Simulation summary

Calculations on an yttrium dopant on a hafnium site in HfNb₂C₂ (space group C2/m) (1 in 7) with LDA (remark: doubtful: it includes the strain energy of another functional's geometry) yield a substitutional energy of 1.11 eV. Calculations on Mn₃RuIr₁₂ (space group P4/mmm) with r²SCAN yield a mean Bader atomic volume of manganese of 9.0 Å³, a mean Bader atomic volume of ruthenium of 12.3 Å³ and a mean Bader atomic volume of iridium of 15.3 Å³. Calculations on Sc₃PtGa₅ (space group P6̄2m) with PBEsol with spin–orbit coupling yield an electron–phonon coupling constant λ of 0.16, a relative contribution of the three lowest phonon branches to λ of 15 %, a superconducting Tc of 0.00 K, a superconducting Tc from anisotropic theory of 0.00 K, a γ (with electron-phonon mass enhancement) of 6.1 mJ/(K² mol of formula units) and a total DOS at the Fermi level (both spins) of 0.25 per eV per atom. With r2SCAN+U, we obtain for NaLiUBr₆ (space group P3̄1c) a minimum Li–Br interatomic distance of 2.77 Å, a minimum U–Br interatomic distance of 2.79 Å and a minimum Na–Br interatomic distance of 3.00 Å. Calculations on Ag₃Zn₂ (space group Fdd2) with r²SCAN yield an interband ε2 at 0.5 eV of 38, an interband ε2 at 0.75 eV of 29, an interband ε2 at 1 eV of 35, an interband ε2 at 1.25 eV of 45, an interband ε2 at 1.5 eV of 24 and an interband ε2 at 2 eV of 20. With r2SCAN with spin–orbit coupling, we obtain for electron transport in paradamite (Zn₂(AsO₄)(OH)) a peak τ-scaled power factor σS²/τ at 300 K of 2.5 ×10¹⁰ W/(m K² s), a peak τ-scaled power factor σS²/τ at 600 K of 6.9 ×10¹⁰ W/(m K² s) and a peak τ-scaled power factor σS²/τ at 900 K of 12 ×10¹⁰ W/(m K² s). With r²SCAN, we obtain for Sc2Cu6Ge (space group C2/m) (-1.5% uniaxial strain along [100]) a computed band gap Eg of 0.00 eV. With r²SCAN, we obtain for LaNi4P2 (space group P42/mnm) a 5d-projected local density of states at the Fermi level per eV per lanthanum atom of 0.51, a 4f-projected local density of states at the Fermi level per eV per lanthanum atom of 0.079, a 3d-projected local density of states at the Fermi level per eV per nickel atom of 1.03 and a 3p-projected local density of states at the Fermi level per eV per phosphorus atom of 0.51. Calculations on a (101̄) slab of SrLa₇Cu₄Sn₄O₂₄ (space group Pm) with r²SCAN (remark: on the first side of (10−1), next to Cu and O) yield an Ea(H₂* dissociation, r2SCAN) of 0.46 eV, a DFT-r2SCAN reaction barrier for H₂ dissociation starting from the free molecule and clean surface of 0.338 eV and a H₂ dissociation TS energy (r2SCAN) of 0.34 eV. Calculations on Ni4IrCu (space group C2/m) with r²SCAN yield a bulk modulus K of 227 GPa. With r2SCAN+rVV10, we obtain for Cs₂WS₄ (space group Pnma) (at 300 K) a cubic-to-harmonic force ratio in percent at classical thermal displacements of 19, a four-phonon percentage of the total scattering rate of heat-carrying phonons of 16 and a percent of lattice heat conduction due to interband phonon tunneling of 25. With r2SCAN+rVV10, we obtain for KHCO₃ (space group P2₁/c) an electron eff. mass (3° off the (100) normal) of 1.6 m_e and an effective electron mass m*e (⊥ to that direction) of 0.68 m_e.